{"compound": "lead aluminate", "space_group": "#40", "method": "an optimally tuned hybrid (PBE-based)", "tuned short-range exact-exchange admixture [%]": 31.3, "Wannier spread Ω of the orbital used for tuning [Å²]": 1.38}
{"compound": "Ti2Sn3O10", "space_group": "Cmm2", "method": "an optimally tuned hybrid (PBE-based)", "tuned short-range exact-exchange admixture [%]": 22.3, "Wannier spread Ω of the orbital used for tuning [Å²]": 1.03}
{"compound": "3R-molybdenum disulfide", "space_group": "#160", "method": "an optimally tuned hybrid (PBE-based)", "tuned short-range exact-exchange admixture [%]": 3.2, "Wannier spread Ω of the orbital used for tuning [Å²]": 4.28}
{"compound": "MgBe2Se3", "space_group": "Cmc21", "method": "an optimally tuned hybrid (PBE-based)", "tuned short-range exact-exchange admixture [%]": 41.9, "Wannier spread Ω of the orbital used for tuning [Å²]": 2.19}